Computed values

Task: estimate the r2SCAN result for CaIr3Ge2 [P6/mmm, hexagonal].
Answer: unit cell volume 103.3 Å³ and number of atoms in the cell 6

Q: What does PBE give for ZrNiSb [Pnma, orthorhombic]?
A: The conventional cell volume (Z = 4) is 217.0 Å³.

Task: estimate the GFN1-xTB (tight binding) result for Si3Ge5 [P-43m, cubic].
Answer: volume of the conventional unit cell 187.3 Å³, number of formula units Z 1 and volume per atom 23.42 Å³

Q: What does r2SCAN give for In5P4Sb [I-4, tetragonal]?
A: The conventional cell volume is 548.1 Å³ and the number of formula units Z is 2.

Task: estimate the r2SCAN result for CrFe4Co10Ge5 [R-3m, rhombohedral].
Answer: cell volume V (hexagonal axes, 60 atoms) 693.6 Å³

Q: What does PBEsol give for ScPt2Ag [I4/mmm, tetragonal]?
A: The unit cell volume is 128.7 Å³, the number of formula units Z is 2 and the volume per atom is 16.09 Å³.

Task: estimate the r2SCAN+rVV10 result for Cs4BaI6 [I4/mmm].
Answer: cell volume V 1024 Å³, number of formula units Z 2 and volume per atom 46.54 Å³

Task: estimate the r2SCAN result for YLu3O8 [Cm].
Answer: cell volume 295.2 Å³ and number of atoms in the cell 24

Q: What does r2SCAN give for NaLiNb2O6 [R3, rhombohedral]?
A: The cell volume (hexagonal axes) is 342.3 Å³ and the number of atoms in the cell is 30.

Q: What does r2SCAN give for CoPt7 [Fm-3m, cubic]?
A: The cell volume V is 478.4 Å³ and the number of atoms in the cell is 32.

Q: What does r2SCAN give for KMgBi [P4/nmm, tetragonal]?
A: The volume of the conventional unit cell is 201.9 Å³, the number of atoms in the cell is 6 and the volume per atom is 33.66 Å³.

Task: estimate the r2SCAN result for kappa-Co3AlC [Pm-3m].
Answer: unit cell volume (5 atoms) 51.40 Å³

Q: What does r2SCAN-L give for β-ZrSi?
A: The cell volume (8 atoms) is 140.7 Å³.

Q: What does r2SCAN+U give for Sr2CrF8 [C2/m, monoclinic]?
A: The conventional cell volume is 326.9 Å³ and the number of formula units Z is 2.

Q: What does AM05 give for LuY2N3 [Imm2, orthorhombic]?
A: The volume of the unit cell (Z = 2) is 208.4 Å³.

Q: What does PET-OMat-S (machine-learned potential) give for Y8Co3IrPd2 [Pm, monoclinic]?
A: The cell volume V is 311.8 Å³, the number of atoms in the cell is 14 and the volume per atom is 22.27 Å³.

Task: estimate the optPBE-vdW result for MgScPtCu [F-43m].
Answer: volume of the conventional unit cell (16 atoms) 269.0 Å³ and volume per atom 16.81 Å³

Task: estimate the PBE result for ilmenite MgSnO3.
Answer: cell volume (hexagonal axes) 349.8 Å³ and number of formula units Z 6

Task: estimate the r2SCAN result for Ta2Cu2Si2AsP [P4mm, tetragonal].
Answer: cell volume V (8 atoms) 116.0 Å³

Q: What does AM05 give for AgSbSeS2 [Cm, monoclinic]?
A: The unit cell volume is 511.2 Å³ and the number of atoms in the cell is 20.

Task: estimate the HSE06 result for NaYRuH6 [F-43m, cubic].
Answer: unit cell volume 339.9 Å³, number of atoms in the cell 36 and volume per atom 9.441 Å³

Q: What does r2SCAN give for RaCu2ThS4 [P21, monoclinic]?
A: The cell volume (Z = 2) is 374.1 Å³.

Q: What does r2SCAN+rVV10 give for La6NbO12 [R-3]?
A: The unit cell volume (hexagonal axes) is 907.4 Å³ and the number of atoms in the cell is 57.

Task: estimate the r2SCAN result for Cs2K2Cd3O5 [P-1].
Answer: cell volume V (Z = 2) 488.2 Å³